Calculated properties

When Rb3AgF4 (rubidium silver fluoride) (No. 31) is calculated with r²SCAN shifted to the HSE06 gap, the n_∞ is 1.50, the electronic dielectric constant is 2.26, the n at 589 nm is 1.51, the Δn (long-wavelength limit) is 0.006, the birefringence (λ = 589 nm) is 0.007 and the Abbe number V_d is 62.

We ran RPA@r²SCAN on CoGe2 (cobalt germanide) (No. 225) and found that its formation enthalpy is -0.01 eV atom⁻¹.

When C10H19Cl2N5O2 (No. 4) is calculated with r²SCAN+rVV10, the formation enthalpy is -0.36 eV atom⁻¹.

We ran DFT (r2SCAN) on Y2Pt4P3 (I-4m2) and found that its volume-normalized absorption cross section of a small nanosphere in water (400–700 nm) is 14 μm²/μm³ and its volume-normalized absorption cross section of a small nanosphere in water (700–1350 nm) is 5.4 μm²/μm³.

We ran r²SCAN + SOC on AgCu2SiF8 (No. 2) and found that its orbital moment of Cu with magnetisation in the [0.90 1 −0.89] direction is 0.014 μ_B and its orbital moment of Cu with magnetisation in the [−0.10 1 0.55] direction is 0.051 μ_B.

We ran DFT (r2SCAN) on B-type Gd2Si2O7 (T = 300 K) and found that its phonon frequency at which cumulative κ_lat reaches 50% of the total is 63 cm⁻¹ and its phonon frequency at which cumulative κ_lat reaches 90% of the total is 216 cm⁻¹.

When ordered MgTe0.5Se0.5 (No. 122) is calculated with r²SCAN+rVV10 and r²SCAN, the largest thickness-shear coupling k² is 2.8 %, the maximum e_31,f of a clamped film is 0.21 C m⁻² and the maximum piezoelectric energy-harvesting figure of merit (FOM) is 0.7 GPa.

We ran r²SCAN + SOC on intermetallic Y2Co2In (No. 71) and found that its orbital magnetic moment of cobalt with spins along c is 0.080 μ_B, its orbital magnetic moment of indium with spins along c is 0.001 μ_B, its Co orbital magnetic moment (spin quantization axis along a) is 0.067 μ_B and its In orbital magnetic moment (spin quantization axis along a) is -0.003 μ_B.